Calculated properties

| compound | symmetry | functional | N(EF) [per eV per atom] |
|---|---|---|---|
| tetragonal YAu4 | I4/m | r²SCAN | 0.30 |
| La4SiTe3 | I4/mmm | r²SCAN+rVV10 | 0.44 |
| orthorhombic Ca3GaBi3 | Pnma | r²SCAN+rVV10 | 0.041 |
| Y4Rh2InGe4 | C2/m | r²SCAN | 0.54 |
| orthorhombic Ca3Ga3Ge2 | Cmcm | r²SCAN | 0.29 |
| cubic Ni2PdTe4 | Fd-3m | r²SCAN | 0.51 |
| orthorhombic La3Rh7P2 | Cmmm | r²SCAN | 0.45 |
| orthorhombic FeNiIr | Imm2 | r²SCAN | 0.93 |
| rhombohedral Zr2IrZn16 | R3m | r²SCAN | 0.25 |
| orthorhombic MnCo5 | Cmmm | r²SCAN | 0.77 |
| tetragonal CaHf4Rh5 | P4/mmm | r²SCAN | 0.62 |
| BaSc2P2 | I4/mmm | r²SCAN+rVV10 | 0.40 |
| tetragonal MnFe4Al3 | P4/mmm | r²SCAN | 0.46 |
| Pd2Ag3Au4 | C2/m | r²SCAN | 0.28 |
| hexagonal BaLaTe2 | P63/mmc | r²SCAN+rVV10 | 0.54 |
| hexagonal Mg15Zr | P-6m2 | r²SCAN | 0.42 |
| tetragonal La2Pt3AuGa4 | P-4m2 | r²SCAN | 0.60 |
| tetragonal KCdIn6 | P4/mmm | r²SCAN | 0.28 |
| Hf3NiC | Cmcm | r²SCAN | 0.62 |
| Bi2Sb3 | Cm | r²SCAN+rVV10 | 0.029 |
| orthorhombic Sr2PdSn6 | Amm2 | r²SCAN | 0.36 |
| tetragonal MgCrIn5 | P4/mmm | r²SCAN | 0.39 |
| hexagonal CaNi2Zn3 | P6/mmm | r²SCAN | 0.46 |
| Mg3NiIr2In3 | P-62m | r²SCAN | 0.40 |